Simulation summary

When AlAs/AlP on AlAs0.3125P0.6875(110) is calculated with HSE06 with spin–orbit coupling, the conduction band offset of AlP with respect to AlAs is -0.109 eV, the valence band offset of AlAs with respect to AlP is 0.655 eV, the computed band gap Eg of AlAs is 1.64 eV and the computed band gap Eg of AlP is 2.19 eV.
We ran HSE06 with spin–orbit coupling on In0.375Ga0.625As/In0.5625Ga0.4375P on In0.25Ga0.75As(001) and found that its conduction band offset of In0.5625Ga0.4375P with respect to In0.375Ga0.625As is 0.445 eV, its valence band offset of In0.375Ga0.625As with respect to In0.5625Ga0.4375P is 0.446 eV, its computed band gap Eg of In0.375Ga0.625As is 0.770 eV and its computed band gap Eg of In0.5625Ga0.4375P is 1.66 eV.